DFT results

DFT (PBEsol) gives Cd₃PbS₃Se in Cm, No. 8 a cell volume (16 atoms) of 417.0 Å³.
r²SCAN+rVV10 gives Br₄GdNa in P1̄, No. 2 a cell volume of 350.9 Å³ and a number of formula units Z of 2.
SevenNet-0 (machine-learned potential) predicts that SrRh2B2N in I4/mmm has a cell volume (12 atoms) of 156.3 Å³.
OFR2 gives CdHfZn in I4mm, No. 107 a cell volume of 108.9 Å³, a number of formula units Z of 2 and a volume per atom of 18.16 Å³.